Simulation summary

Calculations on orthorhombic Mg2Cu3Ga4 (Fmmm) with r2SCAN meta-GGA yield a ρλ product along the least favorable axis of 12.5 ×10⁻¹⁶ Ω m².
With r2SCAN meta-GGA, we obtain for orthorhombic InAlN2 (Pmc21) a shear elastic modulus of 85 GPa and a Young's modulus of elasticity of 220 GPa.
Calculations on triclinic CoMnS3 (P-1) with r2SCAN meta-GGA yield a calculated E_gap of 0.00 eV.
With HSE06 hybrid DFT, we obtain for monoclinic silicon disulfide (SiS2) (P21/c) a calculated E_gap of 4.08 eV.
With r2SCAN meta-GGA, we obtain for Ti12SnBi3 (Pmmm) a density of states at the Fermi level with spin-orbit coupling of 0.72 per eV per atom.
Calculations on chalcopyrite MgSnP2 (+1.2% uniaxial strain along [110]) with r2SCAN meta-GGA yield an average volume per atom of 25.1 Å^3/atom.
Calculations on trigonal NaMgNpBr6 (P-31c) with r²SCAN+rVV10 yield an effective density of states at the valence band edge at 300 K of 9.5e+20 cm^-3, a separation of the two highest valence bands in the VBM spin channel of 0.00 eV and a separation of the valence-band edges of the two spin channels of 1.77 eV.
With r2SCAN meta-GGA, we obtain for tetragonal InGaAl2N4 (P-42m) (+0.8% biaxial strain in the (110) plane) an E(ε) − E(0) of 1.720 meV atom⁻¹ and a mean in-plane stress σ∥ (positive = tensile) of 3.092 GPa.